Calculations on KLiAl2Sb2 (P-6m2, no. 187) with r²SCAN+rVV10 yield a density-of-states mass of the electrons of 1.52 mₑ, an electron mass in the lightest direction of 0.25 mₑ, an electron mass in the heaviest direction of 1.89 mₑ, an electrons' distance to the next band at their edge of 0.71 eV, a density-of-states mass of the holes of 1.20 mₑ and a hole mass in the lightest direction of 0.16 mₑ.
With DFT-r2SCAN, we obtain for CaMgGe2O6 (R3, no. 146) a density-of-states mass of the electrons of 0.38 mₑ, an electron mass in the lightest direction of 0.35 mₑ, an electron mass in the heaviest direction of 0.46 mₑ, an electrons' distance to the next band at their edge of 3.01 eV, a density-of-states mass of the holes of 16.74 mₑ and a hole mass in the lightest direction of 4.25 mₑ.
With r²SCAN+rVV10, we obtain for thallium antimony sulfide (R3, no. 146) a density-of-states mass of the electrons of 0.62 mₑ, an electron mass in the lightest direction of 0.51 mₑ, an electron mass in the heaviest direction of 0.57 mₑ, an electrons' distance to the next band at their edge of 0.14 eV, a density-of-states mass of the holes of 0.62 mₑ and a hole mass in the lightest direction of 0.57 mₑ.
With r²SCAN+rVV10, we obtain for RbHgBr3 (Pnma, no. 62) a density-of-states mass of the electrons of 0.68 mₑ, an electron mass in the lightest direction of 0.58 mₑ, an electron mass in the heaviest direction of 0.87 mₑ, an electrons' distance to the next band at their edge of 1.35 eV, a density-of-states mass of the holes of 3.95 mₑ and a hole mass in the lightest direction of 0.46 mₑ.
Measurements on SiO2 (amorphous) find an electron mass of 0.5 m_e (film, tunnelling effective mass, thermally grown thin oxide, Fowler-Nordheim tunnelling). With DFT-r2SCAN, we obtain for cristobalite silica (P41212, no. 92) a density-of-states mass of the electrons of 0.54 mₑ, an electron mass in the lightest direction of 0.54 mₑ, an electron mass in the heaviest direction of 0.54 mₑ, an electrons' distance to the next band at their edge of 3.30 eV, a density-of-states mass of the holes of 2.21 mₑ and a hole mass in the lightest direction of 2.23 mₑ.
Calculations on LiCaAs (Pnma, no. 62) with DFT-r2SCAN yield a density-of-states mass of the electrons of 1.19 mₑ, an electron mass in the lightest direction of 0.33 mₑ, an electron mass in the heaviest direction of 1.31 mₑ, an electrons' distance to the next band at their edge of 0.54 eV, a density-of-states mass of the holes of 0.49 mₑ and a hole mass in the lightest direction of 0.23 mₑ.
With DFT-r2SCAN, we obtain for MgWN2 (P63/mmc, no. 194) a density-of-states mass of the electrons of 2.94 mₑ, an electron mass in the lightest direction of 0.35 mₑ, an electron mass in the heaviest direction of 25.63 mₑ, an electrons' distance to the next band at their edge of 0.00 eV, a density-of-states mass of the holes of 0.44 mₑ and a hole mass in the lightest direction of 0.30 mₑ.
With r²SCAN+rVV10, we obtain for Sr3Sc2O5I2 (Cmmm) a density-of-states mass of the electrons of 1.41 mₑ, an electron mass in the lightest direction of 0.57 mₑ, an electrons' distance to the next band at their edge of 0.25 eV, a density-of-states mass of the holes of 6.09 mₑ, a hole mass in the lightest direction of 0.53 mₑ and a holes' distance to the next band at their edge of 0.02 eV.